At the r2SCAN+rVV10 level, monoclinic RbAsS2 (space group No. 15) shows a density of 3.06 g/cm³, an energy above competing phases of 38 meV/atom and a cohesive energy of 3.25 eV/atom.
According to r2SCAN meta-GGA, tetragonal PbPoO3 (space group No. 76) has a density of 8.94 g/cm³, an energy above competing phases of 47 meV/atom and a cohesive energy of 3.81 eV/atom.
At the r2SCAN+U+rVV10 level, CoIBr (space group I4122) shows a density of 4.29 g/cm³.
According to r2SCAN+rVV10, hexagonal LiBF4 (lithium tetrafluoroborate) (space group No. 173) has a density of 1.75 g/cm³, an energy above competing phases of 38 meV/atom and a cohesive energy of 5.08 eV/atom. When LiBF4 (P3121) is measured, the density is 1.967 g/cm³.
According to r2SCAN+U, orthorhombic NbV3O8 (space group No. 71) has a density of 4.96 g/cm³.
At the DFT (PBE) level, tetragonal RbLiMgS2 (space group No. 119) shows a density of 2.51 g/cm³, an energy above competing phases of -36 meV/atom and a cohesive energy of 3.37 eV/atom.
According to r2SCAN+rVV10, Be3Sb2 (space group P42/nmc) has a density of 4.77 g/cm³, an energy above competing phases of 240 meV/atom and a cohesive energy of 3.21 eV/atom.
According to r2SCAN meta-GGA, rhombohedral Ca7SCl12 (space group No. 148) has a density of 2.10 g/cm³, an energy above competing phases of 26 meV/atom and a cohesive energy of 4.34 eV/atom.
At the optB86b-vdW level, Pd3W4Se4S10 (space group C2) shows a density of 6.61 g/cm³ and an energy above competing phases of 44 meV/atom.
According to r2SCAN meta-GGA, alpha-BeCl2 (space group Ibam) has a density of 1.87 g/cm³, an energy above competing phases of 9 meV/atom and a cohesive energy of 3.77 eV/atom. In experiments on it, the density is 1.9 g/cm³ (orthorhombic, 298 K). In experiments on BeCl2 (phase not stated), the cohesive energy is 3.66 eV per atom (heats of formation).
At the DFT-LDA level, tetragonal KAgPb3 (space group No. 107) shows a density of 8.56 g/cm³ and a states at Fermi level of 0.40 per eV per atom.
At the r2SCAN+U level, cubic AcCrO3 (space group No. 221) shows a density of 8.88 g/cm³ and an energy above competing phases of -164 meV/atom.
At the r2SCAN meta-GGA level, orthorhombic BaLuCuSe3 (space group No. 63) shows a density of 6.71 g/cm³, an energy above competing phases of -56 meV/atom and a cohesive energy of 4.77 eV/atom.
According to r2SCAN meta-GGA, triclinic LiLaSi2S6 (space group No. 1) has a density of 2.87 g/cm³, an energy above competing phases of 77 meV/atom and a cohesive energy of 4.56 eV/atom.
At the HSE06 hybrid DFT level, orthorhombic YBC (space group No. 63) shows a density of 4.80 g/cm³ and an energy above competing phases of 73 meV/atom.
At the r2SCAN meta-GGA level, ThSF2 (space group Cmcm) shows a density of 7.54 g/cm³, an energy above competing phases of 31 meV/atom and a cohesive energy of 6.30 eV/atom.
At the r2SCAN meta-GGA level, PrGaO3 (space group Pnma) shows a density of 7.33 g/cm³ and an energy above competing phases of -10 meV/atom. In experiments on PrGaO3 (Pnma), the density is 7.399 g/cm³ (perovskite, from unit-cell volume).
At the r2SCAN meta-GGA level, YRu2B2 (space group I4/mmm) shows a density of 7.05 g/cm³, an energy above competing phases of 63 meV/atom, a cohesive energy of 6.37 eV/atom and a states at Fermi level of 0.37 per eV per atom.
According to r2SCAN meta-GGA, CuNbS2 (space group P63mc) has a density of 5.60 g/cm³, an energy above competing phases of 29 meV/atom and a cohesive energy of 5.03 eV/atom.
At the r2SCAN meta-GGA level, LiLaSiS4 (space group Ama2) shows a density of 3.25 g/cm³, an energy above competing phases of -19 meV/atom and a cohesive energy of 4.78 eV/atom.
At the r2SCAN+rVV10 level, hexagonal TaF3 (tantalum trifluoride) (space group No. 194) (NSP calculation) shows a density of 6.71 g/cm³, a cohesive energy of 5.08 eV/atom and a states at Fermi level of 2.097 per eV per atom.
At the DFT (PBE) level, hexagonal Li5Cu2C12 (space group No. 187) shows a density of 2.44 g/cm³, an energy above competing phases of 45 meV/atom, a cohesive energy of 5.73 eV/atom and a states at Fermi level of 0.22 per eV per atom.
According to DFT (PBE), tetragonal CsAlF4 (cesium tetrafluoroaluminate) (space group No. 141) has a density of 2.72 g/cm³, an energy above competing phases of 29 meV/atom and a cohesive energy of 4.78 eV/atom.
At the DFT (PBE) level, K3Cr4O8 (space group R-3m) shows a density of 3.92 g/cm³, an energy above competing phases of 13 meV/atom, a cohesive energy of 4.79 eV/atom and a states at Fermi level of 0.40 per eV per atom.